First-principles data

r2SCAN+rVV10 run on orthorhombic Ca3SbAs (Pmmn, no. 59) finished: volume of the unit cell = 296.1 Å³, number of formula units Z = 2
rev-vdW-DF2 run on trigonal W2TiMoS8 (P3m1, no. 156) finished: unit cell volume (Z = 1) = 218.1 Å³, volume per atom = 18.17 Å³
PET-OMat-S (machine-learned potential) run on InGaAlP3 (Imm2) finished: unit cell volume (12 atoms) = 271.1 Å³
r2SCAN run on TlBS3 (P21/c) finished: unit-cell volume = 439.5 Å³, number of atoms in the cell = 20, volume per atom = 21.98 Å³
PET-OMAD-S (machine-learned potential) run on orthorhombic GaAlIn2NAs3 (Pmm2, no. 25) finished: cell volume (Z = 1) = 174.8 Å³
PET-OMat-S (machine-learned potential) run on D022 titanium trialuminide finished: unit cell volume (8 atoms) = 126.7 Å³
PBE+U run on KNaCoF5 (C2/m) finished: conventional cell volume (Z = 4) = 461.4 Å³, volume per atom = 14.42 Å³
r2SCAN run on MnPd2Ga (Fm-3m) finished: unit cell volume = 233.8 Å³, number of atoms in the cell = 16
r2SCAN run on LaTa2NbN6 (Pnma) finished: unit cell volume (80 atoms) = 1034 Å³
r2SCAN run on cubic SrCaAu6 (Pm-3, no. 200) finished: unit cell volume = 170.3 Å³, number of formula units Z = 1
PBEsol run on Sr4Ag3AuBi4 (P-43m) finished: unit cell volume = 352.8 Å³, number of atoms in the cell = 12
r2SCAN run on hexagonal Ti6PdSb2 (P-62m, no. 189) finished: unit-cell volume (9 atoms) = 162.3 Å³, volume per atom = 18.03 Å³
PET-OMat-S (machine-learned potential) run on rhombohedral copper chromium diselenide (CuCrSe2) (R3m, no. 160) finished: unit-cell volume (hexagonal axes) = 231.8 Å³, number of formula units Z = 3
HSE06 run on hexagonal niobium diarsenide (NbAs2) (P6422, no. 181) finished: unit cell volume (Z = 3) = 148.2 Å³
r2SCAN+SOC run on orthorhombic Hf2Zr4TiVN4 (Imm2, no. 44) finished: cell volume V = 353.2 Å³, number of atoms in the cell = 24, volume per atom = 14.72 Å³
PBEsol run on orthorhombic inverse perovskite Sr3SiO finished: volume of the conventional unit cell (Z = 4) = 501.0 Å³